DFT results

* V2MoB4 (space group Immm): r2SCAN energy above hull 52 meV/atom, cohesive energy 6.38 eV/atom, states at Fermi level 0.37 per eV per atom, unenhanced Sommerfeld coefficient 6.09 mJ/(mol K²), density 6.47 g/cm³